DFT results

Formula	Space group	Case	Method	Remark	Result
Ba1 O11 P2 Ta2	R-3m, no. 166	electrons in the conduction band	HSE06+SOC	-	S (600 K, doping 1e+18 cm⁻³) -613 μV/K; S (600 K, doping 1e+19 cm⁻³) -416 μV/K; S (600 K, doping 1e+20 cm⁻³) -230 μV/K; S (600 K, doping 1e+21 cm⁻³) -138 μV/K
O7 P2 Pd1 Sr1	Imma, no. 74	free holes	r2SCAN+SOC	The undoped crystal's own electrons and holes change the coefficient by 10 μV/K or more up to 10¹⁹ per cm³ at 900 K, and the second set's often at heavier doping and lower temperature too. Those values hang on the gap, and on giving electrons and holes the same relaxation time. r2SCAN usually makes a gap too narrow. HSE06 gives these bands a gap of 2.55 eV	S (600 K, doping 1e+18 cm⁻³) 694 μV/K; S (600 K, doping 1e+19 cm⁻³) 498 μV/K; S (600 K, doping 1e+20 cm⁻³) 298 μV/K; S (600 K, doping 1e+21 cm⁻³) 84 μV/K
Pt1 S1	P42/m, no. 84	electrons in the conduction band	HSE06+SOC	-	S (600 K, doping 1e+18 cm⁻³) -558 μV/K; S (600 K, doping 1e+19 cm⁻³) -360 μV/K; S (600 K, doping 1e+20 cm⁻³) -176 μV/K; S (600 K, doping 1e+21 cm⁻³) -83 μV/K
Ca1 Nb2 O6	C2/m, no. 12	free holes	r2SCAN+SOC	-	S (600 K, doping 1e+18 cm⁻³) 777 μV/K; S (600 K, doping 1e+19 cm⁻³) 579 μV/K; S (600 K, doping 1e+20 cm⁻³) 383 μV/K; S (600 K, doping 1e+21 cm⁻³) 205 μV/K
Al2 Se3 Te1 Zn1	P1, no. 1	electrons in the conduction band	HSE06+SOC	-	S (600 K, doping 1e+18 cm⁻³) -429 μV/K; S (600 K, doping 1e+19 cm⁻³) -243 μV/K; S (600 K, doping 1e+20 cm⁻³) -120 μV/K
F2 In1	C2/c, no. 15	electrons in the conduction band	r2SCAN+SOC	-	S (600 K, doping 1e+18 cm⁻³) -503 μV/K; S (600 K, doping 1e+19 cm⁻³) -307 μV/K; S (600 K, doping 1e+20 cm⁻³) -131 μV/K
Ba1 Bi2 O6 Sr1	P21, no. 4	free holes	HSE06+SOC	-	S (600 K, doping 1e+18 cm⁻³) 700 μV/K; S (600 K, doping 1e+19 cm⁻³) 502 μV/K; S (600 K, doping 1e+20 cm⁻³) 304 μV/K; S (600 K, doping 1e+21 cm⁻³) 119 μV/K
Cl2 H12 Sr7	P-6, no. 174	electrons in the conduction band	r2SCAN+SOC	-	S (600 K, doping 1e+18 cm⁻³) -787 μV/K; S (600 K, doping 1e+19 cm⁻³) -588 μV/K; S (600 K, doping 1e+20 cm⁻³) -390 μV/K; S (600 K, doping 1e+21 cm⁻³) -193 μV/K
Cs2KRh(CN)6	P21/c	holes	r2SCAN+SOC	The holes are so heavy that they may hop rather than move in bands, which the calculation assumes	S (600 K, doping 1e+18 cm⁻³) 794 μV/K; S (600 K, doping 1e+19 cm⁻³) 596 μV/K; S (600 K, doping 1e+20 cm⁻³) 397 μV/K; S (600 K, doping 1e+21 cm⁻³) 196 μV/K
Nd2 O2 Te1	I4/mmm, no. 139	electrons in the conduction band	r2SCAN+SOC	-	S (600 K, doping 1e+18 cm⁻³) -766 μV/K; S (600 K, doping 1e+19 cm⁻³) -568 μV/K; S (600 K, doping 1e+20 cm⁻³) -369 μV/K; S (600 K, doping 1e+21 cm⁻³) -162 μV/K
C4H8BNaO4	C2/c	electrons	HSE06+SOC	-	S (600 K, doping 1e+18 cm⁻³) -655 μV/K; S (600 K, doping 1e+19 cm⁻³) -456 μV/K; S (600 K, doping 1e+20 cm⁻³) -261 μV/K; S (600 K, doping 1e+21 cm⁻³) -88 μV/K
orthorhombic SnSe	Pnma, no. 62	free holes	r2SCAN+SOC	The undoped crystal's own electrons and holes change the coefficient by 10 μV/K or more up to 10¹⁸ per cm³ at 900 K, and the second set's often at heavier doping and lower temperature too. Those values hang on the gap, and on giving electrons and holes the same relaxation time. r2SCAN usually makes a gap too narrow. HSE06 gives these bands a gap of 1.01 eV	S (600 K, doping 1e+18 cm⁻³) 595 μV/K; S (600 K, doping 1e+19 cm⁻³) 399 μV/K; S (600 K, doping 1e+20 cm⁻³) 212 μV/K; S (600 K, doping 1e+21 cm⁻³) 66 μV/K
As1 Bi3 S6	Cmc21, no. 36	free holes	HSE06+SOC	-	S (600 K, doping 1e+18 cm⁻³) 721 μV/K; S (600 K, doping 1e+19 cm⁻³) 523 μV/K; S (600 K, doping 1e+20 cm⁻³) 325 μV/K; S (600 K, doping 1e+21 cm⁻³) 127 μV/K
H1 O5 P1 Si1	C2/c, no. 15	electrons in the conduction band	HSE06+SOC	-	S (600 K, doping 1e+18 cm⁻³) -489 μV/K; S (600 K, doping 1e+19 cm⁻³) -294 μV/K; S (600 K, doping 1e+20 cm⁻³) -121 μV/K
YHfF7	P21	electrons	r2SCAN+SOC	-	S (600 K, doping 1e+18 cm⁻³) -720 μV/K; S (600 K, doping 1e+19 cm⁻³) -522 μV/K; S (600 K, doping 1e+20 cm⁻³) -325 μV/K; S (600 K, doping 1e+21 cm⁻³) -138 μV/K
Ba1 Cu1 Sc1 Te3	Cmcm, no. 63	free holes	HSE06+SOC	-	S (600 K, doping 1e+18 cm⁻³) 449 μV/K; S (600 K, doping 1e+19 cm⁻³) 264 μV/K; S (600 K, doping 1e+20 cm⁻³) 124 μV/K